Calculated properties

compound, symmetry, method, softest optical mode frequency at q = 0 (negative if unstable) [cm-1], isotropically averaged linear thermal expansion coefficient (TEC) at 300 K [×10⁻⁶ K⁻¹], thermodynamic Grüneisen parameter γ_th at 300 K, constant-pressure heat capacity at 300 K [J/(mol K)], S(298.15 K) [J/(mol K)]
ordered Sn₀.₂₅Ge₀.₂₅Si₀.₅O₂, P2/m, PET-OMAD-S (machine-learned potential), 150.9, 4.620, 1.138, 49.71, 39.00